DFT results

r²SCAN run on ZnFeHf4 [P4/mcc, #124] finished: minimum hafnium–iron bond distance d_min = 2.63 Å, closest Zn–Zn contact distance = 2.79 Å
r²SCAN run on Ga2Pd8Mn [C2/m, #12] finished: minimum palladium–gallium bond distance d_min = 2.48 Å, minimum manganese–palladium bond distance d_min = 2.59 Å
r²SCAN run on RhPd4 [R-3m] finished: minimum rhodium–palladium bond distance d_min = 2.72 Å, closest Pd–Pd contact distance = 2.75 Å
r²SCAN run on Tl3Pu2VS6 [C2/m] finished: minimum vanadium–sulfur bond distance d_min = 2.51 Å, minimum plutonium–sulfur bond distance d_min = 2.76 Å, minimum thallium–sulfur bond distance d_min = 3.16 Å
r²SCAN run on Ga4Ru4Y3 [Immm, #71] finished: minimum ruthenium–gallium bond distance d_min = 2.46 Å, minimum yttrium–gallium bond distance d_min = 3.03 Å, minimum yttrium–ruthenium bond distance d_min = 3.09 Å
r²SCAN run on ZnAuY2 [P4/mmm, #123] finished: minimum yttrium–zinc bond distance d_min = 3.09 Å, minimum yttrium–gold bond distance d_min = 3.10 Å
r2SCAN+rVV10 run on Sr2NAt [R-3m, #166] finished: minimum strontium–nitrogen bond distance d_min = 2.67 Å, minimum strontium–astatine bond distance d_min = 3.51 Å
r2SCAN+rVV10 run on ordered LiInTe1.5Se0.5 [C2, #5] finished: minimum lithium–selenium bond distance d_min = 2.53 Å, minimum indium–selenium bond distance d_min = 2.62 Å, minimum lithium–tellurium bond distance d_min = 2.74 Å
r2SCAN+rVV10 run on Ti3CrTe8 [R-3m, #166] finished: minimum chromium–tellurium bond distance d_min = 2.73 Å, minimum titanium–tellurium bond distance d_min = 2.76 Å
r²SCAN run on Os4La7C9 [C2/m, #12] finished: closest C–C contact distance = 1.32 Å, minimum osmium–carbon bond distance d_min = 1.92 Å, minimum lanthanum–carbon bond distance d_min = 2.64 Å
r2SCAN+rVV10 run on Hf4InTe8 [R-3m, #166] finished: minimum hafnium–tellurium bond distance d_min = 2.87 Å, minimum indium–tellurium bond distance d_min = 3.16 Å
r²SCAN run on Sn3Ca5O [I4/mcm, #140] finished: minimum calcium–oxygen bond distance d_min = 2.20 Å, closest Sn–Sn contact distance = 2.89 Å, minimum calcium–tin bond distance d_min = 3.25 Å